Calculated properties

compound  space group  theory  result
AgNi2InSb  P3m1, #156  LDA  unit cell volume 81.01 Å³; number of atoms in the cell 5
CuIr3  Pm-3m  PW91  unit-cell volume (4 atoms) 56.18 Å³; volume per atom 14.05 Å³
NaCo2Si4  R-3m, #166  r²SCAN  unit-cell volume (hexagonal axes, 42 atoms) 677.0 Å³
Li2AsTaO6  R3, #146  LDA  volume of the unit cell (hexagonal axes, Z = 3) 300.8 Å³
CsAu2As  I41/amd, #141  r²SCAN  unit-cell volume 633.1 Å³; number of formula units Z 4; volume per atom 39.57 Å³
In3Ga2Sb5  Cm, #8  r²SCAN  conventional cell volume 651.5 Å³; number of formula units Z 2
Ba3Cu2O5  Immm  r²SCAN  volume of the unit cell (20 atoms) 324.8 Å³; volume per atom 16.24 Å³
PrNi  Cmcm, #63  HSE06+D3  cell volume 166.3 Å³; number of formula units Z 4; volume per atom 20.79 Å³
MgAl10O16  R3m  r²SCAN  volume of the unit cell (hexagonal axes, 81 atoms) 752.5 Å³
CaPdPtGe2  I-4m2, #119  HSE12  unit cell volume (10 atoms) 188.1 Å³; volume per atom 18.81 Å³
type-I clathrate Si  -  r²SCAN  cell volume V (46 atoms) 1058 Å³; volume per atom 22.99 Å³
SiO2  I41/amd, #141  PET-MAD-S 1.6 (machine-learned potential)  unit cell volume 102.1 Å³; number of atoms in the cell 12; volume per atom 8.505 Å³